According to strained cells' stresses (r2SCAN+rVV10), Cd$_{2}$SbAs (Pca2$_{1}$, No. 29) (temperature: 600, bands: hse06, carriers: electrons, doping: 19) has a longitudinal modulus used as AMSET input of 87 GPa.